Task: estimate the HSE06 result for SbCoF$_{6}$ (R$\bar{3}$).
Answer: largest spin moment on one atom 2.693 μB

Task: estimate the HSE06 result for TiV$_{2}$MoO$_{6}$ (R3) (+2.4% biaxial strain in the (11-20) plane, other dimensions held) (remark: doubtful).
Answer: largest spin moment on one atom 2.277 μB

Q: What does HSE06 give for a neutral native Al interstitial in CsH$_{4}$AlO$_{2}$F$_{4}$ (C2/c) (24-atom cell) (remark: doubtful: differences from other cells or methods may come from unequal k-meshes, smearings or other settings)?
A: The largest spin moment on one atom is 0.071 μB.